Task: estimate the r2SCAN result for BaRhPdSb2 (P4/nmm).
Answer: interband imaginary permittivity ε″ at 3 eV 6.8 and interband imaginary permittivity ε″ at 5 eV 8.1

Task: estimate the r²SCAN+rVV10 result for GeSi₅ (#51).
Answer: mean atomic volume 20.4 Å3/atom

Task: estimate the r2SCAN result for Al₃Pt₅ (#55) (remark: metallic, and in good metals electrons carry most of the heat).
Answer: K/G 3.12, longitudinal sound velocity vL 4.57 km s⁻¹, shear wave velocity 2.17 km s⁻¹, Debye-averaged speed of sound 2.44 km s⁻¹, characteristic Debye temperature Θ 298 K and κL,min 0.83 W m-1 K-1

Task: estimate the HSE06 result for Sn₃InLiCs₄ (#9).
Answer: theoretical bandgap energy 1.12 eV